| Formula | Space group | System | Method | Remark | Result |
|---|---|---|---|---|---|
| AgAlSi2O6 | C2/c | - | r2SCAN meta-GGA | - | EFG tensor eigenvalue Vzz for Ag -14.2 ×10²¹ V/m²; Ag quadrupolar asymmetry parameter ηQ 0.81; EFG tensor eigenvalue Vzz for Al -1.83 ×10²¹ V/m²; Al quadrupolar asymmetry parameter ηQ 0.73; magnitude of CQ(Al) 6.47 MHz; maximum aluminum nuclear quadrupole resonance (NQR) frequency 1.79 MHz |
| La2InO2 (lanthanum indium oxide) | I4/mmm, #139 | - | r2SCAN meta-GGA | - | shear modulus 31 GPa; Young's modulus 79 GPa |
| Ti4P3/6H-SiC(0001) interface | - | - | r2SCAN with HSE06 band edges | this method failed its lab check | n-type Schottky barrier 0.71 eV; p-type Schottky barrier 2.20 eV |
| Sr5In2Bi6 | Pbam | - | r2SCAN, with independent particles | - | imaginary part of the film's refractive index at 248 nm 2.25; thin-film refractive index (n) at λ = 248 nm 1.46 |
| intermetallic ScTi2Zn3 | P4/mmm, #123 | - | r2SCAN meta-GGA | - | magnitude of CQ(Ti) 3.42 MHz; maximum titanium nuclear quadrupole resonance (NQR) frequency 0.730 MHz |
| tetragonal MgF2(100)/single-layer WS2 | - | - | r2SCAN+rVV10 | this method missed its lab check | film's out-of-plane static permittivity 5.37 |
| intermetallic TiV6Mn2 | C2/m, #12 | - | r2SCAN meta-GGA | - | C44 44.8 GPa; C55 67.1 GPa; C66 41.8 GPa; C15 19.4 GPa; C25 12.0 GPa; C35 -28.2 GPa |
| Gd3 N1 O5 Si1 | Cmc2_1, #36 | - | r2SCAN meta-GGA | - | formation energy -3.26 eV/atom |
| Li2TlTmCl6 (lithium thallium thulium chloride) | R-3, #148 | - | r2SCAN+rVV10 shifted to the HSE06 gap | - | index of refraction at 589 nm for light polarized perpendicular to the c-axis 1.75; c-axis refractive index at 589 nm 1.79 |
| intermetallic Zr2CoRh | P2_1/m, #11 | - | r2SCAN meta-GGA | - | plasma energy 2.25 eV; √⟨v_F²⟩ 2.61 ×10⁵ m/s; product of resistivity and mean free path 26.8 ×10⁻¹⁶ Ω m²; lowest plasma frequency ωp 2.00 eV; plasma frequency along the direction where it is highest 2.47 eV; resistivity–mean free path product along the best axis 22.1 ×10⁻¹⁶ Ω m² |
| Li2BaNb2O7 (lithium barium niobium oxide) | I4/mmm, #139 | keeping the Li2SrNb2O7 lattice | WC | - | harmonic mean of the directional hole effective masses 1.387 mₑ |
| Y2CrAlO6 (yttrium chromium aluminum oxide) | P4/mmm, #123 | - | r2SCAN+rVV10 | not the ground state | electron effective mass m* 0.49 mₑ |
| CeGaSe2 (cerium gallium selenide) | P2_1/m, #11 | - | r2SCAN meta-GGA | - | effective hole mass along a direction tilted 8° from the c axis 19 mₑ; hole mass 8° off the bc-plane normal 49 mₑ |
| magnesium tantalate | P4_2/mnm, #136 | temperature: 600 K | r2SCAN meta-GGA | - | κph 3.3 W m-1 K-1; lattice thermal conductivity without isotope scattering 3.3 W m-1 K-1; phonon thermal conductivity κph in grains of size 100 nm 2.7 W m-1 K-1; lattice thermal diffusivity (D_lat) 0.98 mm²/s; CV 3.34 MJ/(m³ K); heat-capacity-weighted anharmonic phonon linewidth as a percentage of frequency 7.8 |
| intermetallic TbGa3 | P6_3/mmc, #194 | - | r2SCAN meta-GGA | - | C11 125 GPa; C12 51.9 GPa; C13 52.4 GPa; C33 152 GPa; C44 66.2 GPa |
| full-Heusler Sr2AuBi | - | - | r2SCAN+rVV10 | - | energy separation ΔE to the next valence band 1.00 eV |
| LaCe2AcN4 (lanthanum cerium actinium nitride) | P2/m, #10 | - | r2SCAN meta-GGA | - | Ce 4f electron count per atom (filled states) 1.0; occupied Ce 4f band center relative to the Fermi level -1.05 eV; Ac 6d electron count per atom (filled states) 1.4; occupied Ac 6d band center relative to the Fermi level -2.40 eV; Ac 5f electron count per atom (filled states) 0.3; occupied Ac 5f band center relative to the Fermi level -2.52 eV |
| intermetallic Sc2HfFe9 | R-3m, #166 | - | r2SCAN meta-GGA | - | Sc magnetic moment -0.64 μB; Hf magnetic moment -0.59 μB |
| Al2 Cr1 Li2 O8 Sb1 | Cm, #8 | - | r2SCAN+U | - | energy above hull (E_hull) 0.0 meV per atom; mass per unit volume 4.57 g/cm3; energy of formation including the spin-orbit interaction -2.611 eV/atom |
| Co2PtS4 (cobalt platinum sulfide) | Fd-3m, #227 | - | r2SCAN meta-GGA | - | CIELAB lightness L* 76; a* coordinate in CIELAB color space -1; chroma in the CIE L*a*b* colour space 1 |
| As1 P1 Sn1 Zn1 | I2_12_12_1, #24 | - | G0W0 with spin-orbit coupling | - | calculated bandgap energy 1.15 eV |
| Sr2HfTaO6 (strontium hafnium tantalum oxide) | Fm-3m, #225 | - | r2SCAN meta-GGA | metallic, and in good metals electrons carry most of the heat | bulk modulus divided by modulus of rigidity 2.06; compressional wave velocity 6.30 km/s; transverse speed of sound 3.42 km/s; average elastic wave velocity vm 3.82 km/s; Debye temperature TD 477 K; minimum lattice thermal conductivity κ_min 1.3 W m-1 K-1 |
| Zr2NiS4 (zirconium nickel sulfide) | Cm, #8 | (010) surface plane, 3.6-Å-thick slab | r2SCAN meta-GGA | - | surface IP 5.36 eV |
| Ag3TeSe2 | C2/m | - | r2SCAN+rVV10 | - | avg. Im ε_inter for λ from 800 to 2500 nm 15 |